* LiPbIrH₆ (F-43m, cubic): LDA cell volume V 367.3 Å³, number of atoms in the cell 36
* NaAlS₂ (P-4m2, tetragonal): WC conventional cell volume 91.05 Å³, number of formula units Z 1, volume per atom 22.76 Å³
* ThCo₂Si (Cmcm, orthorhombic): vdW-DF-cx cell volume V (Z = 4) 254.7 Å³, volume per atom 15.92 Å³
* Ga₃NBi₂ (P4/mmm, tetragonal): PBEsol unit cell volume 120.5 Å³, number of atoms in the cell 6, volume per atom 20.09 Å³
* zinc-blende gallium mononitride: PBE+D3 conventional cell volume 92.16 Å³, number of formula units Z 4, volume per atom 11.52 Å³
* YSc₃Mg₂ (P4/mmm, tetragonal): r2SCAN volume of the conventional unit cell 151.9 Å³, number of atoms in the cell 6
* CoMnF₆ (P-1, triclinic): r²SCAN+U unit cell volume 94.16 Å³, number of atoms in the cell 8
* In₃P₂As (Pmn2₁, orthorhombic): HSE06 volume of the conventional unit cell 319.0 Å³, number of formula units Z 2